Calculated properties

crystal, symmetry, measured, method, result
KCr(CO3)2, R-3, -, r2SCAN+U shifted to the HSE06 gap, n(0) 1.71; electronic part of the relative permittivity (εel) 2.93; index of refraction at 589 nm 1.74; long-wavelength Δn 0.224; birefringence at 589 nm 0.243; Abbe value 35
Rb3K3ZnF8 (rubidium potassium zinc fluoride), R-3m, -, r2SCAN shifted to the HSE06 gap, n(0) 1.40; electronic part of the relative permittivity (εel) 1.95; index of refraction at 589 nm 1.40; long-wavelength Δn 0.000; birefringence at 589 nm 0.001; Abbe value 95
KSr4(BO3)3, Ama2, -, r2SCAN shifted to the HSE06 gap, n(0) 1.69; electronic part of the relative permittivity (εel) 2.86; index of refraction at 589 nm 1.71; long-wavelength Δn 0.028; birefringence at 589 nm 0.029; Abbe value 63
LaNiO6RaRu, I-4, -, r2SCAN+U shifted to the HSE06 gap, n(0) 2.44; electronic part of the relative permittivity (εel) 5.94; index of refraction at 589 nm 2.63; long-wavelength Δn 0.033; birefringence at 589 nm 0.037; direct absorption edge (α = 1 μm⁻¹) 2.58 eV
high-temperature barium germanate, -, "BaGeO3 (hexagonal): refractive index 1.726 (at 589 nm, greatest principal value)", r2SCAN shifted to the HSE06 gap, n(0) 1.74; electronic part of the relative permittivity (εel) 3.01; index of refraction at 589 nm 1.76; long-wavelength Δn 0.028; birefringence at 589 nm 0.029; Abbe value 49
LuZn3As3 (lutetium zinc arsenide), P63/mmc, -, r2SCAN shifted to the HSE06 gap, n(0) 3.48; electronic part of the relative permittivity (εel) 12.1; index of refraction at 589 nm 4.45; long-wavelength Δn 0.013; birefringence at 589 nm 0.071; direct absorption edge (α = 1 μm⁻¹) 1.89 eV
C4HN7O3, P21/c, -, r2SCAN+rVV10 shifted to the HSE06 gap, n(0) 1.89; electronic part of the relative permittivity (εel) 3.56; index of refraction at 589 nm 1.97; long-wavelength Δn 0.489; birefringence at 589 nm 0.560; Abbe value 13
Nd2NiMnO6 (neodymium nickel manganese oxide), P21/c, -, r2SCAN+U shifted to the HSE06 gap, n(0) 2.35; electronic part of the relative permittivity (εel) 5.50; index of refraction at 589 nm 2.48; long-wavelength Δn 0.029; birefringence at 589 nm 0.033; Abbe value 11
Tl2CaSnCl6, R3, -, r2SCAN+rVV10 shifted to the HSE06 gap, n(0) 1.95; electronic part of the relative permittivity (εel) 3.80; index of refraction at 589 nm 2.01; long-wavelength Δn 0.041; birefringence at 589 nm 0.043; Abbe value 21
Li4NiNbO6 (lithium nickel niobium oxide), C2, -, r2SCAN+U shifted to the HSE06 gap, n(0) 2.15; electronic part of the relative permittivity (εel) 4.62; index of refraction at 589 nm 2.28; long-wavelength Δn 0.256; birefringence at 589 nm 0.316; direct absorption edge (α = 1 μm⁻¹) 2.47 eV
Fr3KO8Te2, P-3m1, -, r2SCAN shifted to the HSE06 gap, n(0) 1.70; electronic part of the relative permittivity (εel) 2.88; index of refraction at 589 nm 1.72; long-wavelength Δn 0.033; birefringence at 589 nm 0.036; Abbe value 39
RbGdTe2, R-3m, -, r2SCAN+rVV10 shifted to the HSE06 gap, n(0) 2.48; electronic part of the relative permittivity (εel) 6.17; index of refraction at 589 nm 2.84; long-wavelength Δn 0.166; birefringence at 589 nm 0.389; direct absorption edge (α = 1 μm⁻¹) 2.27 eV